Computed values

Within r²SCAN, BaSi(PO4)2 (C2/m, #12) is found to have a rms displacement along one axis at 298 K (Ba) of 0.088 Å, a rms displacement along one axis at 298 K (Si) of 0.062 Å, a rms displacement along one axis at 298 K (P) of 0.061 Å and a rms displacement along one axis at 298 K (O) of 0.085 Å. Within r²SCAN, the copper zinc rhodium oxide CuZnRhO4 (Imma, #74) is found to have a rms displacement along one axis at 298 K (Cu) of 0.064 Å, a rms displacement along one axis at 298 K (Zn) of 0.075 Å, a rms displacement along one axis at 298 K (Rh) of 0.055 Å and a rms displacement along one axis at 298 K (O) of 0.073 Å. the magnesium ruthenium fluoride MgRuF6 (R-3, #148) was studied in r²SCAN, where its rms displacement along one axis at 298 K (Mg) equals 0.094 Å, its rms displacement along one axis at 298 K (Ru) equals 0.081 Å and its rms displacement along one axis at 298 K (F) equals 0.116 Å. the yttrium copper sulfide YCu3S3 (P-31m, #162) was studied in r²SCAN, where its rms displacement along one axis at 298 K (Y) equals 0.083 Å, its rms displacement along one axis at 298 K (Cu) equals 0.122 Å and its rms displacement along one axis at 298 K (S) equals 0.088 Å. AgAuS2 (C2/m) was studied in r²SCAN+rVV10, where its rms displacement along one axis at 298 K (Ag) equals 0.166 Å, its rms displacement along one axis at 298 K (Au) equals 0.108 Å and its rms displacement along one axis at 298 K (S) equals 0.119 Å. Within r²SCAN, the holmium chromium silicide HoCr2Si2 (I4/mmm, #139) is found to have a rms displacement along one axis at 298 K (Ho) of 0.068 Å, a rms displacement along one axis at 298 K (Cr) of 0.072 Å and a rms displacement along one axis at 298 K (Si) of 0.073 Å. CoIn2GeO6 (R3, #146) was studied in r²SCAN+U, where its rms displacement along one axis at 298 K (Co) equals 0.071 Å, its rms displacement along one axis at 298 K (In) equals 0.064 Å, its rms displacement along one axis at 298 K (Ge) equals 0.059 Å and its rms displacement along one axis at 298 K (O) equals 0.073 Å. Ca4As2Te (Fd-3m, #227) was studied in r²SCAN+rVV10, where its rms displacement along one axis at 298 K (Ca) equals 0.131 Å, its rms displacement along one axis at 298 K (As) equals 0.126 Å and its rms displacement along one axis at 298 K (Te) equals 0.139 Å.